Calculated properties

With Boltzmann equation in r2SCAN, we obtain for ZrCuSiAs-type LaZnAsO (temperature: 300) a directionally averaged lattice thermal conductivity κL at 300 K from the r2SCAN phonon BTE of 5.92 W/m-K, a κ_lat along the lowest-conductivity axis (T = 300 K, r²SCAN) of 3.06 W/m-K, a r2SCAN anisotropy ratio (max/min) of the lattice thermal conductivity κL at 300 K of 2.4, a mean phonon Γ/ω (r2SCAN, 300 K) of 2.0 % and an off-diagonal fraction κOD/κL at 300 K (BTE, r2SCAN) of 2.38 %.
With Boltzmann equation in r2SCAN, we obtain for FeAl3N4 (space group P-43m) (temperature: 300) (remark: without scattering by spins) a directionally averaged lattice thermal conductivity κL at 300 K from the r2SCAN phonon BTE of 136.55 W/m-K, a smallest principal value of the lattice thermal conductivity tensor at 300 K from the Boltzmann transport equation with r²SCAN of 136.55 W/m-K and a ratio of largest to smallest principal lattice thermal conductivity at 300 K from the phonon Boltzmann equation at the r²SCAN level of 1.00.
With Boltzmann equation in r2SCAN, we obtain for Rb2TlCdGaSe4 (space group P212121) (temperature: 300) a directionally averaged lattice thermal conductivity κL at 300 K from the r2SCAN phonon BTE of 0.23 W/m-K, a smallest principal value of the lattice thermal conductivity tensor at 300 K from the Boltzmann transport equation with r²SCAN of 0.19 W/m-K, a ratio of largest to smallest principal lattice thermal conductivity at 300 K from the phonon Boltzmann equation at the r²SCAN level of 1.69, an average frequency-normalised phonon linewidth at 300 K (Boltzmann transport, r2SCAN) of 7.17 % and an off-diagonal fraction κOD/κL at 300 K (BTE, r2SCAN) of 58.29 %.
With Boltzmann equation in r2SCAN, we obtain for Cu4TiTeSe3 (space group R3m) (temperature: 300) a directionally averaged lattice thermal conductivity κL at 300 K from the r2SCAN phonon BTE of 3.30 W/m-K, a smallest principal value of the lattice thermal conductivity tensor at 300 K from the Boltzmann transport equation with r²SCAN of 3.18 W/m-K, a ratio of largest to smallest principal lattice thermal conductivity at 300 K from the phonon Boltzmann equation at the r²SCAN level of 1.06, an average frequency-normalised phonon linewidth at 300 K (Boltzmann transport, r2SCAN) of 3.02 % and an off-diagonal fraction κOD/κL at 300 K (BTE, r2SCAN) of 2.96 %.
Calculations on Pd3TeO6 (space group C2/m) (temperature: 300) with Boltzmann equation in r2SCAN yield a directionally averaged lattice thermal conductivity κL at 300 K from the r2SCAN phonon BTE of 18.58 W/m-K, a smallest principal value of the lattice thermal conductivity tensor at 300 K from the Boltzmann transport equation with r²SCAN of 11.64 W/m-K, a ratio of largest to smallest principal lattice thermal conductivity at 300 K from the phonon Boltzmann equation at the r²SCAN level of 1.91, an average frequency-normalised phonon linewidth at 300 K (Boltzmann transport, r2SCAN) of 0.88 % and an off-diagonal fraction κOD/κL at 300 K (BTE, r2SCAN) of 1.09 %.